Computed values

DyNiGe3 (Cmmm) was studied in r2SCAN, where its elastic constant C44 equals 55.6 GPa, its elastic constant C55 equals 60.9 GPa and its elastic constant C66 equals 76.4 GPa.
Within r2SCAN, Sr2MgIn3 (Cm) is found to have an elastic constant C11 of 72.8 GPa, an elastic constant C12 of 18.6 GPa, an elastic constant C13 of 17.4 GPa, an elastic constant C22 of 76.1 GPa, an elastic constant C23 of 26.6 GPa and an elastic constant C33 of 58.1 GPa.